Computed values

PET-OMat-S+D3(BJ) (machine-learned potential) predicts that RbKAg2Se2 in P-3m1 has a unit cell volume of 167.1 Å³ and a number of formula units Z of 1.

PBEsol predicts that rutile SnO2 in P42/mnm has a unit cell volume of 73.06 Å³, a number of atoms in the cell of 6 and a volume per atom of 12.18 Å³.

PET-OMat-S (machine-learned potential) predicts that Rb2Tl4TaNbSe8 in P-42m has a unit cell volume (16 atoms) of 553.1 Å³.

SevenNet-0 (machine-learned potential) gives BaSbAs in P21/m a unit cell volume (Z = 2) of 200.0 Å³ and a volume per atom of 33.34 Å³.

r2SCAN predicts that Ba2PaPuO6 in P2_1/c has a unit cell volume (Z = 2) of 347.6 Å³.

PET-OMAD-S+D3(BJ) (machine-learned potential) predicts that ringwoodite (Mg2SiO4) has a unit cell volume (56 atoms) of 518.6 Å³ and a volume per atom of 9.261 Å³.

PBEsol predicts that ZrNbV4 in Cm has a unit cell volume (48 atoms) of 734.5 Å³ and a volume per atom of 15.30 Å³.

r2SCAN gives Ca2ZnGa3 in P6/mmm a unit cell volume of 257.4 Å³, a number of atoms in the cell of 12 and a volume per atom of 21.45 Å³.

PBEsol gives zincblende GaSb in F-43m a unit cell volume (8 atoms) of 228.2 Å³.

PET-OMat-S (machine-learned potential) predicts that ZnTe in F-43m has a unit cell volume of 236.3 Å³, a number of atoms in the cell of 8 and a volume per atom of 29.54 Å³.

PBE+D3(BJ) predicts that Ga2TeSe in R3m has a unit cell volume (hexagonal axes) of 324.3 Å³ and a number of formula units Z of 3.

GFN1-xTB (tight binding) gives Pb3ZnSe2Te2 in R3m a unit cell volume (hexagonal axes) of 648.2 Å³ and a number of atoms in the cell of 24.

PET-OMAD-S (machine-learned potential) predicts that Cu2Al in P2_1/m has a unit cell volume of 74.37 Å³, a number of atoms in the cell of 6 and a volume per atom of 12.39 Å³.

PBEsol predicts that Cd2STe in R-3m has a unit cell volume (hexagonal axes) of 280.1 Å³ and a number of formula units Z of 3.

rVV10 predicts that C12H4F4At2O2 in P-1 has a unit cell volume (Z = 1) of 333.5 Å³.

LAK gives LaCoAl6 in P4/mmm a unit cell volume of 150.3 Å³ and a number of atoms in the cell of 8.